ordered Sn$_{0.125}$Si$_{0.875}$ (P$\bar{4}$m2, no. 115), on the lattice of GeSi7 by DFT (PBEsol) (remark: doubtful: the gap is so narrow that the bands may be crossed or inverted) -> calculated energy gap 0.03 eV